Ca₂Cr₂O₅ in Ima2 | r²SCAN+U | G: 66.2 GPa | modulus of elasticity in tension: 171 GPa | Poisson coefficient: 0.30 | mass per unit volume: 3.98 g cm⁻³ | bulk modulus B: 139 GPa | A^U: 0.20
Pd₂Ag₄Au₃ in C2/m | r²SCAN | volume: 16.7 Å^3/atom
YAgGa in P6̄m2 | r²SCAN | heat of formation: -0.56 eV atom⁻¹
C15 ytterbium dialuminide | revPBE+D3 | volume: 19.2 Å^3/atom
Ba2NpTaO6 in C2/m | r²SCAN | Np spin moment magnitude (with SOC): 3.13 μB
YRu₂Hg₃ in P6/mmm | PBEsol | volume: 20.1 Å^3/atom
beta-copper tetraiodomercurate, +3% [001] uniaxial strain, lateral dimensions fixed | r²SCAN (remark: without LO-TO splitting) | highest phonon wavenumber at q = 0 (without LO–TO splitting): 133 cm⁻¹
ordered Sr₀.₅Ca₀.₅O in I4₁/amd, ε_[110] = -1.5%, uniaxial | HSEsol | calculated VBM–CBM gap: 4.90 eV
TlLuTe₂ in R3̄m | HSE06+SOC | undoped a-axis Seebeck coefficient at 600 K: 19 μV/K | S_c (undoped, 600 K): 544 μV/K | S_c (undoped, 900 K): 367 μV/K
LiAcIrO₅ in C2/c | HSE06 | calculated direct gap E_g^dir: 1.76 eV
AgPS in Pnma, substitutional fluorine impurity at the sulfur site (F_S) | r²SCAN with HSE06 band edges | (+/-) thermodynamic transition level above the valence band edge: 0.52 eV | (+/-) thermodynamic transition level below the conduction band edge: 0.37 eV
V₃C in Pmmn | r²SCAN | V 3d projected DOS at the Fermi level (states/eV per V atom): 0.68 | C 2p projected DOS at the Fermi level (states/eV per C atom): 0.054
Ba₂NiGa₇ in P4̄m2 | r²SCAN | EFG V_zz (Ba): -2.35 ×10²¹ V/m² | Ba-site field-gradient asymmetry parameter: 0.83 | magnitude of the Ba quadrupole coupling constant: 13.4 MHz | highest-frequency Ba NQR line: 7.44 MHz
scheelite-type yttrium vanadate in I4₁/a, substitutional nitrogen impurity at the oxygen site (N_O), at the defect's most favorable μ limit | r²SCAN with HSE06 band edges (remark: further charges may be stable) | energy of defect formation with the Fermi level at the gap centre: 2.82 eV
Sr₄PdTi₃O₁₂ in P1̄ | r²SCAN | distance to the convex hull: 0.0 meV/atom | cohesive energy per atom: 5.97 eV atom⁻¹ | mass per unit volume: 5.51 g cm⁻³
ThNi₂Zn₉ in I4₁/amd | RPBE (remark: −1.65 eV on another face) | RPBE adsorption energy of CO: -1.10 eV
Ca₅Sn₂As₆ in Pbam, arsenic-on-tin antisite defect (As_Sn) | r²SCAN+rVV10 with HSE06 band edges | zero-phonon line (ZPL) for hole capture at q = -1: 0.50 eV | Franck–Condon shift for hole capture at charge -1: 0.20 eV | mean energy of the phonons coupled to hole capture by a centre of charge -1: 20 meV | lower-bound estimate of the Huang–Rhys parameter S for hole trapping in charge state -1: 9.8 | classical activation energy for non-radiative capture of a hole by the defect with charge -1: 0.11 eV | photoluminescence peak energy for radiative recombination of a valence-band hole with the defect in charge state -1: 0.30 eV
SiGe(110) [F4̄3m] on top of AlInP₂(100) [P4̄m2] [zincblende (110)] | r²SCAN+rVV10 with dielectric-dependent hybrid r²SCAN band edges (remark: not checked against measurements) | VBO (SiGe − AlInP₂): 1.10 eV | CBO (SiGe − AlInP₂): -0.26 eV
Sc₅Si₂Se₂ in Cmce | r²SCAN | K_0: 87 GPa
ordered Sr₀.₅Ca₁.₅LaSbO₆ in P1 | r²SCAN | distance to the convex hull: 0.0 meV/atom | cohesive energy per atom: 5.67 eV atom⁻¹ | mass per unit volume: 5.51 g cm⁻³ | ΔH_f (incl. SOC): -2.913 eV atom⁻¹
CaAuP in P6₃/mmc | r²SCAN | Fermi-level DOS including spin-orbit effects: 0.05 per eV per atom
21R-carborundum in R3m, substitutional boron impurity at the carbon site (B_C), at (0, 0, 0.04) on Wyckoff site 3a, growth optimized to form this defect | r²SCAN with HSE06 band edges | charge-state +1 formation energy (E_F at the VB maximum): 1.52 eV | charge-state 0 formation energy (E_F at the VB maximum): 1.92 eV | charge-state -1 formation energy (E_F at the VB maximum): 3.00 eV
UCoSi₂ in Cmcm | r²SCAN | U 6d projected DOS at the Fermi level (states/eV per U atom): 0.30 | U 5f projected DOS at the Fermi level (states/eV per U atom): 1.25 | Co 3d projected DOS at the Fermi level (states/eV per Co atom): 0.50 | Si 3p projected DOS at the Fermi level (states/eV per Si atom): 0.12
Zn₂Gd in Fd3̄m | SCAN | DOS within ~0.2 eV of E_F: 0.490 states/eV per atom | maximum local spin moment: 7.003 μB
lutetium aluminium garnet in Ia3̄d, oxygen vacancy (V_O) | r²SCAN with HSE06 band edges (remark: further charges may be stable) | emission FWHM at room temperature for hole capture in charge state +1: 0.81 eV
YAlSe3 in Ama2 | r²SCAN+rVV10 shifted to the HSE06 gap | static index of refraction (electronic only): 2.34 | electronic dielectric constant: 5.48 | n at 589 nm: 2.49 | long-wavelength refractive-index anisotropy: 0.090 | birefringence Δn at 589 nm: 0.116 | absorption threshold for vertical transitions at α = 1 μm⁻¹: 2.95 eV
InAlO₃ in R3̄, absolute temperature 600 K | r²SCAN | Λ_median of heat-carrying phonons: 35 nm | thermal-conductivity-weighted median phonon group velocity: 3.9 km s⁻¹ | median phonon lifetime (heat-carrying modes): 7.2 ps
ordered MgTe₀.₈S₀.₂ in I4̄m2 | r²SCAN | ordinary index of refraction n_o (E ⊥ c): 2.194 | refractive index n_c (E ∥ c): 2.208
Pt₂CoAl in P4/mmm | MACE-MPA-0 (machine-learned potential) | heat of formation: -0.58 eV atom⁻¹
SbP₅O₁₅ in P2₁/m | r²SCAN+SOC | spin splitting ΔE_VB: 0.00 meV | VB spin-splitting coefficient α: 0.00 eV Å | conduction-band spin splitting Δ_c: 0.00 meV | SOC-induced spin-splitting parameter α (conduction band): 0.00 eV Å
NiCo₂SiO₄ in Cm | r²SCAN+U | 44 component of the elastic stiffness tensor in Voigt notation: 40.2 GPa | 55 component of the elastic stiffness tensor in Voigt notation: 49.8 GPa | 66 component of the elastic stiffness tensor in Voigt notation: 26.0 GPa | 15 component of the elastic stiffness tensor in Voigt notation: -1.8 GPa | 25 component of the elastic stiffness tensor in Voigt notation: 2.9 GPa | 35 component of the elastic stiffness tensor in Voigt notation: 9.0 GPa
TiAsSe in Immm, (010) face, a half-occupied layer of As termination above TiSe | r²SCAN | electron work function: 5.11 eV